Simulation summary

fcc Cu (111)/cubic C (111) stack / r²SCAN+rVV10 / shortest distance across 2.03 Å